compound & symmetry & functional & result \\
\hline
Pr2Zr2O5S2 & I4/mmm, tetragonal & PBEsol & cell volume V (22 atoms) 374.0 Å³ \\
Zn2CdPb4STe6 & Cm & PBEsol & volume of the conventional unit cell 848.6 Å³; number of atoms in the cell 28 \\
PbGe5C2 & P3m1, trigonal & GFN1-xTB (tight binding) & unit-cell volume (16 atoms) 310.4 Å³ \\
Ti4CuZn & P4/mmm & PBEsol & cell volume V (6 atoms) 91.51 Å³ \\
CuGa5Se8 & P-42m, tetragonal & PBE & volume of the unit cell 348.4 Å³; number of formula units Z 1 \\
ScRhSi & P-62m, hexagonal & r2SCAN & unit cell volume (9 atoms) 141.1 Å³; volume per atom 15.68 Å³ \\
Ni3Sb4 & C2/m & PBEsol & unit cell volume (Z = 2) 255.1 Å³ \\
pyrochlore La2Ir2O7 & - & r2SCANh & unit cell volume 1148 Å³; number of atoms in the cell 88 \\